DFT results

Within SevenNet-0+D3(BJ) (machine-learned potential), Bi3AsSe6 (R3m) (-1% biaxial strain in the (0001) plane) is found to have an energy relative to the unstrained structure of 1.132 meV atom⁻¹ and a direction-averaged in-plane stress σ_ip (positive for tension) of -0.685 GPa.
Within r2SCAN, ordered Mg₀.₈Zn₀.₂Ga (#123) is found to have a wavelength of the reflectance dip of 500 nm and a reflectance at the dip of 63 %.
GaAl₃P₃Sb (#8) (under uniaxial strain of -3% in the [010] direction) was studied in PBEsol (remark: doubtful: differences from other cells or methods may come from unequal k-meshes, smearings or other settings), where its lowest ω_opt(Γ) (< 0 if imaginary) equals 52.09 cm⁻¹.
the interface between NbC and GaSb(110) was studied in r²SCAN with HSE06 band edges (remark: this method failed a lab check: a barrier's change between two contacts on one III–V crystal; this method failed a lab check: a barrier's change between two nitrides or other such compounds on Si or Ge), where its electron Schottky barrier equals 0.13 eV and its hole Schottky barrier equals 0.40 eV.
Within r2SCAN, CaCu3Ir4O12 (Im-3) is found to have a modulus of rigidity (G) of 77.5 GPa, a Young modulus of 210 GPa, a ν of 0.36, a crystallographic density D_x of 9.54 g/cm^3, an inverse volume compressibility of 242 GPa and an elastic anisotropy index Aᵁ of 0.31.
Within r2SCAN, Mg2Al17 (R-3m) is found to have a hyperbolic spectral bandwidth Δ(ħω) of 0.00 eV and an average imaginary part of the interband relative permittivity (800–2500 nm) of 96.
P4/mbm Nb3Si2(110) on Imma Zn2SnO4(010) [spinel (110)] was studied in r²SCAN+rVV10 (remark: this method failed a lab check: work of separation), where its separation work equals 3.82 J m⁻².
Within HSE06 + SOC, conduction electrons in Sr₃O(CO₄) (#140) is found to have a S at carrier concentration 1e+18 cm⁻³ and T = 600 K of -780 μV K⁻¹, a S at carrier concentration 1e+19 cm⁻³ and T = 600 K of -582 μV K⁻¹, a S at carrier concentration 1e+20 cm⁻³ and T = 600 K of -383 μV K⁻¹ and a S at carrier concentration 1e+21 cm⁻³ and T = 600 K of -183 μV K⁻¹.
Within r²SCAN + SOC, C₄H₃Cl₄O₄Rb (#2) is found to have an E_g (r2SCAN+SOC) of 4.48 eV.
Within r²SCAN+rVV10, RaCaBr4 (P2/c) is found to have a formation energy relative to the convex hull of 31 meV atom⁻¹, a cohesive energy of 4.01 eV per atom, a crystallographic density D_x of 4.47 g/cm^3 and a DFT+SOC formation energy of -2.369 eV per atom.
chromium(II) iodide (CrI₂) (#12) was studied in r²SCAN+U+rVV10, where its zz component of the Cr electric-field-gradient tensor in its principal axis system equals -4.65 ×10²¹ V/m², its EFG asymmetry (Cr) equals 0.01, its magnitude of e²qQ/h at the Cr site equals 16.9 MHz, its highest zero-field quadrupole resonance frequency of the Cr nuclei equals 8.43 MHz, its zz component of the I electric-field-gradient tensor in its principal axis system equals -19.1 ×10²¹ V/m² and its EFG asymmetry (I) equals 0.35.
The point defect Ni_S⁰ in MnNiSTe (#160) (28-atom cell, chemical potentials of the pure elements) was studied in r²SCAN+rVV10, where its formation energy E_f equals 3.28 eV.